Compound & Symmetry & Method & Direct optical absorption onset E$_{onset}$ at 1 μm⁻¹ [eV] & Theoretical excess of the optical onset over the energy gap [eV] & Direct optical absorption onset E$_{onset}$ at 10 μm⁻¹ [eV] & Direct-transition absorption coefficient α(589 nm) [per μm] & Ideal solar cell efficiency η (thickness L = 0.5 μm, direct absorption) [%] \\
\hline
monoclinic URb$_2$I$_4$F$_2$ & C2/m, monoclinic & r2SCAN+U shifted to the HSE06 gap & 3.97 & 0.65 & 4.64 & 0.00 & 0.2 \\
triclinic C$_{24}$H$_{42}$As$_2$Br$_2$Pd & P-1, triclinic & r2SCAN+rVV10 shifted to the HSE06 gap & 3.52 & 0.27 & 3.61 & 0.00 & 1.5 \\
tetragonal NH$_4$CsBr$_2$ & I4$_1$/amd, tetragonal & r2SCAN shifted to the HSE06 gap & 5.25 & 0.05 & 5.98 & 0.00 & 0.0 \\
triclinic C$_8$H$_9$BO$_5$ & P-1, triclinic & r2SCAN+rVV10 shifted to the HSE06 gap & 4.29 & 0.04 & 4.31 & 0.00 & 0.0 \\
tetragonal HfThBa$_2$O$_6$ & I4/m, tetragonal & r2SCAN shifted to the HSE06 gap & 6.10 & 0.43 & 6.69 & 0.00 & 0.0 \\
monoclinic Sr$_2$Mn$_3$H$_2$P$_4$O$_{16}$ & P2$_1$/c, monoclinic & r2SCAN+U shifted to the HSE06 gap & 6.29 & 1.05 & 7.77 & 0.00 & 0.0 \\
Na$_{2}$Ni(PO$_{4}$)F & P2$_{1}$/c, No. 14 & r2SCAN+U shifted to the HSE06 gap & 5.82 & 0.22 & 6.11 & 0.00 & 0.0 \\
orthorhombic CuAgRb$_2$F$_8$ & Immm, orthorhombic & r2SCAN shifted to the HSE06 gap & 4.18 & 0.33 & 4.93 & 0.00 & 0.0 \\